First-principles data

Q: What does r2SCAN+SOC give for RuAl3 (Cmcm, orthorhombic)?
A: The volume of the unit cell is 239.4 Å³, the number of formula units Z is 4 and the volume per atom is 14.96 Å³.

Q: What does MEAM (force field) give for V5Co (Cmmm, orthorhombic)?
A: The unit-cell volume (12 atoms) is 156.6 Å³.

Task: estimate the r2SCAN result for TaIr3PtAu (C2/m, monoclinic).
Answer: unit cell volume (48 atoms) 736.8 Å³

Task: estimate the optB88-vdW result for HfSH2 (R-3m).
Answer: volume of the unit cell (hexagonal axes, Z = 6) 286.9 Å³